Simulation summary

Compound, Symmetry, Theory, Result
Cs2CdV2O6Cl2, Cm, r²SCAN, hole effective mass at 41° from the a axis 0.75 m0; effective mass of holes at 41° to the ab-plane normal 0.82 m0
rhombohedral Li3Y3USe8, R-3m, r²SCAN+rVV10, valence-band hole effective mass within the ab plane 11 m0; hole mass parallel to the c-axis 29 m0
tetragonal Ba3GeO, I4/mcm, r²SCAN+rVV10, valence-band hole effective mass within the ab plane 0.51 m0; hole mass parallel to the c-axis 0.12 m0
monoclinic Rb2H2Se, C2/c, r²SCAN+rVV10, hole effective mass at 2° from the a axis 4.3 m0; effective mass of holes in the b direction 4.7 m0; effective mass of holes at 2° to the ab-plane normal 5.6 m0
monoclinic Tl3GdBr6, C2, r²SCAN+rVV10, effective mass of holes in the b direction 0.87 m0; m_h at 7° to the (100) plane normal 1.4 m0; m* of holes at 7° from the c-axis 2.5 m0
rhombohedral TlSn2(PO4)3, R-3c, r²SCAN, valence-band hole effective mass within the ab plane 4.3 m0; hole mass parallel to the c-axis 10 m0
rhombohedral LaMg3Bi3, R-3, r²SCAN+rVV10, valence-band hole effective mass within the ab plane 0.91 m0; hole mass parallel to the c-axis 0.21 m0
NaY2OsO6, P21/c, r²SCAN, effective mass of holes in the b direction 2.6 m0; m_h at 7° to the (100) plane normal 8.6 m0; m* of holes at 7° from the c-axis 13 m0